formula  space group  system  experiment  theory  remark  result
tetragonal UIr$_2$Si$_2$  P4/nmm  -  -  DFT (r2SCAN)  -  density 13.4 g/cc
TbTeI  Pmmn  -  -  HSE06+D3  -  density 6.35 g/cc; formation energy ΔE$_{cp}$ relative to the most competing phases 50 meV per atom
rhombohedral Sc$_2$HfN$_2$  R-3m  NM calculation  -  DFT (r2SCAN)  -  density 6.95 g/cc; cohesive energy E$_c$ 6.46 eV/atom; total DOS at the Fermi energy 0.506 per eV per atom
inverse perovskite Ca₃NTl  -  -  -  rev-vdW-DF2  -  density 4.80 g/cc; formation energy ΔE$_{cp}$ relative to the most competing phases 18 meV per atom; total DOS at the Fermi energy 0.64 per eV per atom
melt-quenched amorphous ZTO (Zn:Sn = 53:47)  -  -  -  r²SCAN+rVV10  a learned potential made the glass  density 6.235 g/cc; modulus of elasticity 117.708 GPa; average cation CN 5.156; average bond distance 2.040 Å; per-atom formation energy -1.679 eV/atom
amorphous Ni63B37  -  -  -  DFT (r2SCAN)  a learned potential made the glass  density 7.74 g/cc
a-Fe-Ti-B-Si (19 at.% Ti, 14 at.% B and 7 at.% Si, balance Fe)  -  -  -  DFT (r2SCAN)  a learned potential made the glass  density 6.51 g/cc
orthorhombic SrSi  Pnma  -  SrSi (Cmcm): density 3.49 g/cm³ (X-ray)  DFT (r2SCAN)  -  density 3.48 g/cc; formation energy ΔE$_{cp}$ relative to the most competing phases 9 meV per atom; cohesive energy E$_c$ 3.77 eV/atom; total DOS at the Fermi energy 0.21 per eV per atom
HfTa3N4  C2/m  -  -  DFT (r2SCAN)  -  density 14.59 g/cc; mean nearest-neighbour distance 2.237 Å; unit cell dimension a 12.79 Å; lattice parameter b 2.948 Å; c-axis length 5.121 Å; β (conventional cell) 113.6 degrees
trigonal Al$_2$Sn$_3$N$_4$  P3m1  -  -  r²SCAN+rVV10  -  density 4.97 g/cc; formation energy ΔE$_{cp}$ relative to the most competing phases 68 meV per atom; cohesive energy E$_c$ 4.81 eV/atom; total DOS at the Fermi energy 0.15 per eV per atom
amorphous Zr62La38 oxide  -  -  -  r²SCAN+rVV10  a learned potential made the glass  density 5.711 g/cc; modulus of elasticity 110.378 GPa; average cation CN 6.527; average bond distance 2.276 Å; per-atom formation energy -3.708 eV/atom
tetragonal CeNi$_2$As$_2$  P4/nmm  -  -  DFT (r2SCAN)  -  density 8.17 g/cc
amorphous Ge50Se50  -  -  -  r²SCAN+rVV10  a learned potential made the glass  density 4.778 g/cc; modulus of elasticity 30.364 GPa; average CN 3.010; average bond distance 2.483 Å; per-atom formation energy -0.117 eV/atom
rhombohedral W$_2$Be$_3$Si  R-3m  -  -  DFT (r2SCAN)  -  density 10.73 g/cc; formation energy ΔE$_{cp}$ relative to the most competing phases 44 meV per atom; cohesive energy E$_c$ 5.61 eV/atom; total DOS at the Fermi energy 0.32 per eV per atom
Ni3InSnS2  P2/m  -  -  DFT (r2SCAN)  -  density 6.96 g/cc; formation energy ΔE$_{cp}$ relative to the most competing phases 13 meV per atom; cohesive energy E$_c$ 4.08 eV/atom; total DOS at the Fermi energy 0.50 per eV per atom
monoclinic GaSiO$_2$N  C2/m  -  -  DFT (r2SCAN)  -  density 5.08 g/cc; formation energy ΔE$_{cp}$ relative to the most competing phases 222 meV per atom; cohesive energy E$_c$ 5.45 eV/atom
melt-quenched amorphous Sb-S-Ge (35 at.% S and 18 at.% Ge, balance Sb)  -  -  -  r²SCAN+rVV10  a learned potential made the glass  density 4.771 g/cc; modulus of elasticity 28.826 GPa; average CN 2.883; average bond distance 2.599 Å; per-atom formation energy -0.063 eV/atom
orthorhombic Ca$_3$Au  Pnma  -  -  r²SCAN+rVV10  -  density 4.06 g/cc; formation energy ΔE$_{cp}$ relative to the most competing phases 2 meV per atom; cohesive energy E$_c$ 3.09 eV/atom; total DOS at the Fermi energy 0.88 per eV per atom
amorphous Si5Se95  -  -  -  r²SCAN+rVV10  a learned potential made the glass  density 4.10 g/cc
triclinic C$_{36}$H$_{30}$Te$_6$  P-1  -  -  HSE06+D3  -  density 2.253 g/cc; mean nearest-neighbour distance 1.239 Å; unit cell dimension a 5.594 Å; lattice parameter b 8.573 Å; c-axis length 19.57 Å; mean distance between the tellurium site and the 2 closest atoms 2.123 Å
CuGaS2  R-3m  -  CuGaS2 (I-42d): density 4.369 g/cm³ (single crystal)  hybrid DFT (HSE06)  -  density 4.215 g/cc; mean nearest-neighbour distance 2.224 Å; unit cell dimension a 3.611 Å; c-axis length 20.66 Å; mean distance between the sulfur site and the 4 closest atoms 2.378 Å
a-Mo-Ta-B (24 at.% Ta and 14 at.% B, balance Mo)  -  -  -  DFT (r2SCAN)  a learned potential made the glass  density 11.329 g/cc; average CN 12.37; average bond distance 2.820 Å; per-atom formation energy 0.112 eV/atom
melt-quenched amorphous Mo-B-W (40 at.% B and 19 at.% W, balance Mo)  -  -  -  DFT (r2SCAN)  a learned potential made the glass  density 10.8 g/cc
AgPd3F9  C2/c  -  -  DFT (r2SCAN)  -  density 4.94 g/cc